{"formula": "MnYb2H6", "sg": "Fm-3m", "xc": "DFT (r2SCAN)", "E above hull [meV per atom]": 0.0, "cohesive energy [eV/atom]": 2.95, "density of states at the Fermi level [per eV per atom]": 1.04, "band value of the electronic specific heat coefficient [mJ/(mol K²)]": 21.96, "calculated density [g/cc]": 8.30, "formation energy E_f calculated with spin–orbit coupling (SOC) [eV/atom]": -0.600}
{"formula": "InGa3N4", "sg": "Cm", "xc": "DFT (r2SCAN)", "coefficient of linear expansion at 300 K averaged over the three principal axes [10⁻⁶/K]": 3.692, "macroscopic Grüneisen parameter at 300 K": 0.809, "isobaric heat capacity at 300 K [J/(mol K)]": 145.52, "standard entropy at 298.15 K [J/(mol K)]": 142.80}
{"formula": "Pd3Hf2Sc", "sg": "P4/mmm", "xc": "DFT (r2SCAN)", "E above hull [meV per atom]": 59, "cohesive energy [eV/atom]": 5.54, "density of states at the Fermi level [per eV per atom]": 0.84, "band value of the electronic specific heat coefficient [mJ/(mol K²)]": 11.94, "calculated density [g/cc]": 10.97, "formation energy E_f calculated with spin–orbit coupling (SOC) [eV/atom]": -0.701}
{"formula": "NpY2La3N6", "sg": "C2/m", "xc": "DFT (r2SCAN)", "E above hull [meV per atom]": 14, "cohesive energy [eV/atom]": 6.10, "density of states at the Fermi level [per eV per atom]": 0.19, "band value of the electronic specific heat coefficient [mJ/(mol K²)]": 5.3, "calculated density [g/cc]": 7.68, "formation energy E_f calculated with spin–orbit coupling (SOC) [eV/atom]": -1.673}